DFT results

crystal & space group & functional & result \\
\hline
V2SiO4 & Pnma & r2SCAN+U & V$_{zz}$ at the Si nucleus -1.80 ×10²¹ V/m²; (V$_{xx}$ − V$_{yy}$)/V$_{zz}$ at the Si site 0.53 \\
Cs$_2$RhSe$_2$ & Immm & HSE06 & theoretical min. direct gap 1.15 eV \\